| formula | space group | functional | remark | result |
|---|---|---|---|---|
| rhombohedral Ba2AuAs | R-3m, rhombohedral | PET-OMAD-S (machine-learned potential) | - | cell volume (hexagonal axes, 12 atoms) 431.5 Å³; volume per atom 35.96 Å³ |
| orthorhombic TiSiC2 | Pmc21, orthorhombic | r2SCAN | - | cell volume 91.64 Å³; number of formula units Z 2 |
| trigonal CsGeBiBr6 | P312, trigonal | PBEsol | - | cell volume (9 atoms) 366.2 Å³ |
| triclinic InGa2As2Sb | P1, triclinic | PBEsol | doubtful: it relaxed to a cell whose proportions differ from the given one's by over 8% | cell volume 158.0 Å³; number of atoms in the cell 6 |
| rhombohedral CuSiO3 | R-3, rhombohedral | PET-OMat-S (machine-learned potential) | - | cell volume (hexagonal axes, Z = 6) 275.4 Å³ |
| monoclinic K2HSCl | P21/m, monoclinic | vdW-DF3-opt1 | - | cell volume (10 atoms) 248.0 Å³; volume per atom 24.80 Å³ |
| monoclinic LiH3SO | C2/m, monoclinic | HSE06+D3 | - | cell volume 274.4 Å³; number of atoms in the cell 24 |
| cubic Be2C | Fm-3m, cubic | HSE06 | - | cell volume 80.16 Å³; number of atoms in the cell 12 |
| RbPbPSe4 | P21/m | r²SCAN+rVV10 | - | cell volume (14 atoms) 416.6 Å³ |
| orthorhombic CrMnO4 | Cmmm, orthorhombic | PBEsol | - | cell volume (12 atoms) 110.0 Å³ |
| InGa2AlP3N | Cm | MACE-MPA-0 (machine-learned potential) | - | cell volume 308.2 Å³; number of formula units Z 2 |
| RuPt4 | R-3m | rMS-RPBEl | - | cell volume (hexagonal axes, 15 atoms) 220.1 Å³; volume per atom 14.67 Å³ |
| orthorhombic HfNiSi2 | Pmn21, orthorhombic | SevenNet-l3i5 (machine-learned potential) | - | cell volume (8 atoms) 115.1 Å³; volume per atom 14.39 Å³ |
| Bi3FeO6 | Cmc21 | r2SCAN | - | cell volume 613.6 Å³; number of atoms in the cell 40 |
| cubic Ba2ZrPtO6 | Fm-3m, cubic | r2SCAN | - | cell volume (40 atoms) 555.3 Å³ |
| monoclinic K2Al2SeSTe2 | C2, monoclinic | r2SCAN | - | cell volume (16 atoms) 508.6 Å³ |